## silver iodide in P-3m1
HSE06 results
calculated least direct gap: 2.56 eV
measured: AgI (wurtzite, P63mc): band gap = 2.8 eV (300 K)

## Hf2TiN4 in Fd-3m
HSE06 results
calculated least direct gap: 1.76 eV

## copper gold chloride (CuAuCl<sub>4</sub>) in Pccm
r²SCAN+D4 results
calculated least direct gap: 0.39 eV

## Y<sub>2</sub>CdS<sub>4</sub> thiospinel
HSE06 results
calculated least direct gap: 2.10 eV

## Hg<sub>4</sub>O<sub>2</sub>BrF in Cc
HSE06 results
calculated least direct gap: 2.80 eV

## DyBiOS2 in P4/nmm
HSE06 results
remark: 4f levels left out
calculated least direct gap: 1.15 eV

## trigonal yttrium oxysulfide
HSE06 results
calculated least direct gap: 4.40 eV

## MnCrO3 in P-1
r²SCAN+U results
calculated least direct gap: 1.44 eV